First-principles data

Task: estimate the r2SCAN result for CrNi12Si3 (space group P4/mmm) (remark: metallic, and in good metals electrons carry most of the heat).
Answer: B/G 2.10, speed of longitudinal sound waves 6.73 km/s, transverse sound velocity 3.63 km/s, mean sound speed 4.05 km/s, characteristic Debye temperature Θ 550 K and κ_min 1.6 W/mK

Q: What does HSE06 with spin–orbit coupling give for AgInTeSe (space group I2_12_12_1, No. 24)?
A: The intrinsic Seebeck coefficient along the a axis at 600 K is -499 μV/K, the intrinsic Seebeck coefficient along the a axis at 900 K is -332 μV/K, the intrinsic b-axis thermopower at 600 K is -488 μV/K, the intrinsic b-axis thermopower at 900 K is -320 μV/K, the intrinsic c-axis thermopower at 600 K is -504 μV/K and the intrinsic c-axis thermopower at 900 K is -338 μV/K.